{"compound": "AlB2-type NbB₂", "method": "r2SCAN", "unit cell volume [Å³]": 27.69, "number of atoms in the cell": 3, "volume per atom [Å³]": 9.230}
{"compound": "WAs₂ (tungsten arsenide)", "space_group": "Cmc2₁", "method": "r2SCAN", "unit cell volume [Å³]": 205.5, "number of atoms in the cell": 12, "volume per atom [Å³]": 17.13}
{"compound": "intermetallic LaCo", "space_group": "R-3m", "method": "MS-PBEl", "unit cell volume (hexagonal axes, Z = 6) [Å³]": 306.4}
{"compound": "Cd₂GeSe₄", "space_group": "I-4", "method": "r2SCAN+rVV10", "unit cell volume (14 atoms) [Å³]": 369.9}
{"compound": "elpasolite Cs₂LiYBr₆", "method": "LDA", "unit cell volume (40 atoms) [Å³]": 1226}
{"compound": "Cs2ReFBr5", "space_group": "I4mm", "method": "r2SCAN", "remark": "not the ground state", "unit cell volume (Z = 2) [Å³]": 620.5}
{"compound": "RbFeSe₂ (rubidium iron selenide)", "space_group": "C2/c", "method": "r2SCAN+rVV10", "unit cell volume (Z = 4) [Å³]": 463.8}
{"compound": "CoPt3Ni3", "space_group": "Cm", "method": "PBEsol", "unit cell volume [Å³]": 178.4, "number of atoms in the cell": 14}
{"compound": "Fr₃RbNa₂BiAs", "space_group": "P3m1", "method": "r2SCAN", "unit cell volume [Å³]": 368.1, "number of atoms in the cell": 8}
{"compound": "Mn2Ni2SnAs", "space_group": "I-42d", "method": "r2SCAN", "unit cell volume (24 atoms) [Å³]": 379.0, "volume per atom [Å³]": 15.79}
{"compound": "Bi₃Ti₃O₁₁ (bismuth titanium oxide)", "space_group": "P2/c", "method": "r2SCAN", "unit cell volume (68 atoms) [Å³]": 799.0, "volume per atom [Å³]": 11.75}
{"compound": "Pt", "space_group": "R-3m", "method": "optB86b-vdW", "unit cell volume (hexagonal axes, 9 atoms) [Å³]": 139.0, "volume per atom [Å³]": 15.44}
{"compound": "AgGaSiSe₄", "space_group": "I-4", "method": "r2SCAN", "unit cell volume (14 atoms) [Å³]": 347.6, "volume per atom [Å³]": 24.83}
{"compound": "intermetallic Sc₁₂Co₆Ga", "space_group": "Im-3", "method": "r2SCAN", "unit cell volume [Å³]": 711.7, "number of atoms in the cell": 38, "volume per atom [Å³]": 18.73}
{"compound": "intermetallic CaZn₂Ga₂", "space_group": "Fmmm", "method": "HSE06", "unit cell volume (Z = 4) [Å³]": 386.9}
{"compound": "intermetallic LiCa₅Zn₅Sn", "space_group": "Imm2", "method": "r2SCAN", "unit cell volume [Å³]": 559.8, "number of atoms in the cell": 24, "volume per atom [Å³]": 23.33}